Pt2Ge3 (Pnma) by r2SCAN+rVV10 → formation energy from the elements -0.42 eV per atom